DFT results

Task: estimate the DFT-r2SCAN result for Mn12SiP3 in No. 1.
Answer: convex hull distance ΔE_hull 44 meV per atom, cohesive energy (E_coh) 3.69 eV atom⁻¹, DOS at EF 0.61 per eV per atom, unrenormalized Sommerfeld coefficient γ0 23.2 mJ/(mol K²) and theoretical density 6.16 g/cc

Q: What does PBEsol+DMFT give for VNi in No. 65?
A: The γ is 6.364 mJ/(mol K²).

Q: What does DFT-r2SCAN give for Sr2Pd3O8 in No. 12?
A: The heat capacity at 50 K and constant volume is 36 J/(mol K), the heat capacity at 100 K and constant volume is 98 J/(mol K), the heat capacity at 200 K and constant volume is 192 J/(mol K), the heat capacity at 298 K and constant volume is 247 J/(mol K), the heat capacity at 600 K and constant volume is 302 J/(mol K) and the heat capacity at 1000 K and constant volume is 316 J/(mol K).

Task: estimate the PBEsol+DMFT result for Pd2PtAg in P4/mmm.
Answer: γ 15.688 mJ/(mol K²)

Task: estimate the DFT-r2SCAN result for Ba3Cu2RuO9 in No. 164.
Answer: convex hull distance ΔE_hull 77 meV per atom, cohesive energy (E_coh) 4.80 eV atom⁻¹, DOS at EF 0.52 per eV per atom, unrenormalized Sommerfeld coefficient γ0 18.4 mJ/(mol K²) and theoretical density 6.82 g/cc

Task: estimate the r2SCAN+DMFT at 600 K with a fixed double counting result for Zr2TaC2 in No. 15.
Answer: percentage of magnetic-ion-derived states at the poorer edge of the DMFT gap Eg, reported as 0 if Eg is zero or set by a wide band 0.00 % and electronic heat capacity coefficient by DMFT 4.05 mJ/(mol K²)

Task: estimate the r2SCAN+rVV10 result for Ba6AsS3Cl2 in C2/m.
Answer: convex hull distance ΔE_hull 0.0 meV per atom, cohesive energy (E_coh) 4.65 eV atom⁻¹, DOS at EF 0.23 per eV per atom, unrenormalized Sommerfeld coefficient γ0 6.6 mJ/(mol K²) and theoretical density 4.44 g/cc

Task: estimate the DFT-r2SCAN result for SrAg3Si in P4/nmm.
Answer: convex hull distance ΔE_hull 53 meV per atom, cohesive energy (E_coh) 3.25 eV atom⁻¹, DOS at EF 0.48 per eV per atom, unrenormalized Sommerfeld coefficient γ0 5.65 mJ/(mol K²) and theoretical density 6.72 g/cc